Simulation summary

Within DFT (PBEsol), Fe₄Ga₅Si₃ (C2, monoclinic) (remark: doubtful: the average over energy may be far from the value at the Fermi level itself, and can even change the other way) is found to have a density of states within about 0.4 eV of the Fermi level of 0.588 states/eV per atom.
Within MS-PBEl, Hf₆Mo₃TlIn₂ (Cmmm, orthorhombic) is found to have a density of states within about 0.4 eV of the Fermi level of 0.552 states/eV per atom and an energy of mixing from Hf2MoIn and Hf2MoTl in the P4/mmm structure of 0.664 meV/atom.
TiAg2 (P6/mmm) was studied in SCAN, where its density of states within about 0.4 eV of the Fermi level equals 0.753 states/eV per atom.
Within DFT (PBEsol), a nickel-for-rhodium substitution in MnRhSi (Pnma, orthorhombic) (12.5% Ni) is found to have a density of states within about 0.4 eV of the Fermi level of 0.591 states/eV per atom, a spin polarisation near the Fermi level of -26.88 %, a net spin moment of the cell of 25.7 μB and a largest spin moment on one atom of 3.244 μB.
Within AM05, neutral antisite manganese on the gallium sublattice in MoMnGaN (P3̄m1, trigonal) (32-atom cell) is found to have a density of states within about 0.4 eV of the Fermi level of 0.664 states/eV per atom, a spin polarisation near the Fermi level of -20.15 %, a net spin moment of the cell of 17.47 μB and a largest spin moment on one atom of 3.180 μB.
Within r2SCAN+D3(BJ), As₅P₃ (P3m1, trigonal) is found to have a density of states within about 0.4 eV of the Fermi level of 0.124 states/eV per atom, a highest zone-centre vibration of the computed cell of 407.1 cm⁻¹ and an energy of mixing from P and As in the P-3m1 structure of 32.17 meV/atom.
La2RhIn8 (P4/mmm) (+2.25% shear strain between [001] and [110]) was studied in r2SCAN meta-GGA, where its density of states within about 0.4 eV of the Fermi level equals 0.395 states/eV per atom, its energy relative to the unstrained cell equals 1.437 meV/atom and its shear stress equals 0.802 GPa.
MgScCu2 (Immm) was studied in MS-PBEl, where its density of states within about 0.4 eV of the Fermi level equals 0.604 states/eV per atom.
ordered Hf₀.₅Zr₀.₅V₂ (F4̄3m, cubic) was studied in r2SCAN+SOC, where its density of states within about 0.4 eV of the Fermi level equals 1.988 states/eV per atom.
Within HSE06 hybrid DFT, La₃Pt₆CuAu₂ (C2/m, monoclinic) is found to have a density of states within about 0.4 eV of the Fermi level of 0.227 states/eV per atom and an energy of mixing from LaPt2Au and LaPt2Cu in the P4/mmm structure of 2.842 meV/atom.
A neutral Ag vacancy (13-fold site) in Pd2Ag7 (P-62m) (27-atom cell) was studied in DFT (PBEsol) (remark: doubtful), where its density of states within about 0.4 eV of the Fermi level equals 0.317 states/eV per atom.
Within DFT-LDA, CaIrIn₄ (Pmma, orthorhombic) is found to have a density of states within about 0.4 eV of the Fermi level of 0.251 states/eV per atom.
AuAs2F12 (P-1) was studied in OFR2, where its density of states within about 0.4 eV of the Fermi level equals 0.180 states/eV per atom.
Within r2SCAN meta-GGA, MnRu₄Sn₃ (I4/mmm, tetragonal) is found to have a density of states within about 0.4 eV of the Fermi level of 0.453 states/eV per atom, a shear modulus (Hill average) of 96.65 GPa, a Young's modulus (Hill average) of 248.8 GPa, a highest zone-centre vibration of the computed cell of 242.4 cm⁻¹, a largest spin moment on one atom of 3.989 μB and a Poisson's ratio (Hill average) of 0.287.
Within rev-vdW-DF2, ZrSn3S6Te2 (P3m1) is found to have a density of states within about 0.4 eV of the Fermi level of 0.261 states/eV per atom.
Within r2SCAN meta-GGA, Pd₅ZnBi (P4/mmm, tetragonal) is found to have a density of states within about 0.4 eV of the Fermi level of 0.511 states/eV per atom.
Ag₂Sb₂MnSe₆ (C2/m, monoclinic) (on the lattice of Ag2Sb2MnS6) was studied in MS0, where its density of states within about 0.4 eV of the Fermi level equals 0.326 states/eV per atom, its spin polarisation near the Fermi level equals 37.05 % and its largest spin moment on one atom equals 4.103 μB.
Within rVV10, a chromium-for-niobium substitution (site 2 of 2) in Nb₂Mo₂S₃Se₅ (P3m1, trigonal) (1 in 6) is found to have a density of states within about 0.4 eV of the Fermi level of 0.387 states/eV per atom, a spin polarisation near the Fermi level of -16.37 % and a largest spin moment on one atom of 1.684 μB.
Mn₃Ni (P4̄m2, tetragonal) was studied in DFT (PBEsol), where its density of states within about 0.4 eV of the Fermi level equals 1.193 states/eV per atom and its largest spin moment on one atom equals 1.160 μB.
Neutral antisite magnesium on the indium sublattice in Mg₂La₃Pt₂AuIn (Amm2, orthorhombic) (36-atom cell) was studied in r2SCAN+SOC, where its density of states within about 0.4 eV of the Fermi level equals 0.665 states/eV per atom.
A tungsten-for-chromium substitution in LaCrFeP₂ (I4̄m2, tetragonal) (1 in 5) was studied in DFT (PBEsol), where its density of states within about 0.4 eV of the Fermi level equals 0.778 states/eV per atom, its spin polarisation near the Fermi level equals -13.93 %, its net spin moment of the cell equals 12.17 μB and its largest spin moment on one atom equals 1.452 μB.
Ni2AgAl3 (P2/m) was studied in r2SCAN meta-GGA, where its density of states within about 0.4 eV of the Fermi level equals 0.307 states/eV per atom and its highest zone-centre vibration of the computed cell equals 350.9 cm⁻¹.
Within r2SCAN+rVV10, Co₃Cu₄ (R3̄m, rhombohedral) is found to have a density of states within about 0.4 eV of the Fermi level of 0.560 states/eV per atom, a spin polarisation near the Fermi level of -50.83 % and a largest spin moment on one atom of 1.945 μB.
V₂MoMn (P4/mmm, tetragonal) was studied in DFT-LDA, where its density of states within about 0.4 eV of the Fermi level equals 0.656 states/eV per atom.
Within DFT (PBEsol), Fe₄CoPd₂Ni (P4/mmm, tetragonal) is found to have a density of states within about 0.4 eV of the Fermi level of 0.956 states/eV per atom, a spin polarisation near the Fermi level of -42.64 % and a largest spin moment on one atom of 2.753 μB.
Ta2TiSi3C6 (P3m1) was studied in HLE17 (remark: doubtful: the average over energy may be far from the value at the Fermi level itself, and can even change the other way), where its density of states within about 0.4 eV of the Fermi level equals 0.329 states/eV per atom.
A scandium-for-yttrium substitution in Y₃Rh₉Sn₃Si₂ (P6̄2m, hexagonal) (1 in 6) was studied in DFT (PBEsol), where its density of states within about 0.4 eV of the Fermi level equals 0.298 states/eV per atom.
Within BLYP, A15 Mo₃Si is found to have a density of states within about 0.4 eV of the Fermi level of 0.493 states/eV per atom.
Within optB88-vdW, hexagonal Mg₂Ni (+2.25% shear strain between [11-20] and [1-100]) is found to have a density of states within about 0.4 eV of the Fermi level of 0.493 states/eV per atom.
Within DFT-LDA, Nb₆RuIr (Pm3̄, cubic) is found to have a density of states within about 0.4 eV of the Fermi level of 0.725 states/eV per atom, a shear modulus (Hill average) of 98.41 GPa, a Young's modulus (Hill average) of 260.0 GPa, a highest zone-centre vibration of the computed cell of 296.5 cm⁻¹, an energy of mixing from Nb3Ir and Nb3Ru in the Pm-3n structure of -2.903 meV/atom and a Poisson's ratio (Hill average) of 0.321.
A 2D sheet of FePd₂O₆ was studied in DFT-LDA, where its density of states within about 0.4 eV of the Fermi level equals 0.420 states/eV per atom, its spin polarisation near the Fermi level equals -96.11 % and its largest spin moment on one atom equals 1.734 μB.
Hf₄NiAs (P4/mcc, tetragonal) was studied in DFT (PBEsol), where its density of states within about 0.4 eV of the Fermi level equals 0.845 states/eV per atom, its shear modulus (Hill average) equals 59.47 GPa, its Young's modulus (Hill average) equals 156.6 GPa, its elastic constant C11 equals 232.1 GPa, its elastic constant C12 equals 115.3 GPa and its elastic constant C13 equals 93.25 GPa.